Crystal	Space group	Theory	Remark	Result
K2MnBr4	No. 139	DFT-r2SCAN	not the ground state	cell volume (Z = 2) 461.6 Å³
AgAsO3	No. 12	SevenNet-0 (machine-learned potential)	-	cell volume 256.6 Å³; number of formula units Z 4; volume per atom 12.83 Å³
ErBiW2O9	No. 62	vdW-DF3-opt2	-	cell volume 708.8 Å³; number of formula units Z 4
Ta4WSi3	No. 140	DFT-r2SCAN	-	cell volume 495.0 Å³; number of formula units Z 4; volume per atom 15.47 Å³
rhombohedral perovskite LaAlO3	-	DFT-r2SCAN	-	cell volume (hexagonal axes) 327.1 Å³; number of atoms in the cell 30; volume per atom 10.90 Å³
CoGaO3	No. 12	DFT-r2SCAN	-	cell volume 194.4 Å³; number of formula units Z 4; volume per atom 9.720 Å³
Sr2PtAuAl12	No. 139	DFT-PBEsol	-	cell volume (32 atoms) 638.0 Å³; volume per atom 19.94 Å³
MoO3	No. 221	RPBE	-	cell volume 56.51 Å³; number of atoms in the cell 4
rock salt VC	-	DFT-r2SCAN	-	cell volume (8 atoms) 71.79 Å³; volume per atom 8.974 Å³
rock salt HfC	No. 225	DFT-r2SCAN	-	cell volume 99.47 Å³; number of formula units Z 4
Ga6SnO10F2	No. 12	rev-vdW-DF2	-	cell volume (Z = 2) 434.7 Å³
cubic perovskite ScRh3B	-	DFT-r2SCAN	-	cell volume 68.50 Å³; number of atoms in the cell 5
Ge3SeTe2	No. 164	PET-OMAD-S (machine-learned potential)	-	cell volume 145.5 Å³; number of atoms in the cell 6
RbBaHgSb	No. 216	DFT-r2SCAN	-	cell volume 605.3 Å³; number of atoms in the cell 16
Cu3AgCd2Ge2Se4Te4	No. 1	DFT-r2SCAN	-	cell volume 425.4 Å³; number of atoms in the cell 16
SrCl2	No. 58	SCAN	-	cell volume 199.0 Å³; number of formula units Z 2
LaPdGa2Si	Imm2	DFT-HSE06	-	cell volume (10 atoms) 189.6 Å³; volume per atom 18.96 Å³
LaMg2Pd	No. 63	DFT-r2SCAN	-	cell volume (16 atoms) 379.2 Å³; volume per atom 23.70 Å³
ZrTi2N3	No. 164	DFT-r2SCAN	-	cell volume (6 atoms) 62.28 Å³; volume per atom 10.38 Å³
CoMo	No. 221	CHGNet 0.3.0 (machine-learned potential)	-	cell volume 26.79 Å³; number of formula units Z 1; volume per atom 13.40 Å³
MgZn4S5	No. 160	DFT-HSE06	-	cell volume (hexagonal axes) 614.6 Å³; number of formula units Z 3; volume per atom 20.49 Å³
Zr5VRu4	No. 123	DFT-r2SCAN	not the ground state; doubtful	cell volume 174.8 Å³; number of atoms in the cell 10
Ca3TeO6	No. 148	DFT-r2SCAN	-	cell volume (hexagonal axes, Z = 6) 844.2 Å³
Nb2Fe	No. 139	DFT (LDA)	-	cell volume 88.92 Å³; number of atoms in the cell 6
AgVTe2	No. 166	DFT-PBEsol	not the ground state	cell volume (hexagonal axes) 275.1 Å³; number of atoms in the cell 12
Mg6SeTe5	No. 164	PET-MAD-S 1.6 (machine-learned potential)	-	cell volume (Z = 1) 303.8 Å³
Rh	-	DFT-r2SCAN	-	cell volume 55.81 Å³; number of atoms in the cell 4; volume per atom 13.95 Å³
CuBe3CoO5	No. 186	r²SCAN+U	-	cell volume (20 atoms) 160.0 Å³
ZrO2	P42/nmc	DFT-PBEsol	-	cell volume 66.06 Å³; number of formula units Z 2
Ba2ZrPbO6	I4/m	SevenNet-l3i5 (machine-learned potential)	-	cell volume (Z = 2) 317.0 Å³
MoRu8	No. 139	GFN1-xTB (tight binding)	-	cell volume (Z = 2) 263.7 Å³
VF4	P21/c	r²SCAN+U+rVV10	-	cell volume 120.6 Å³; number of atoms in the cell 10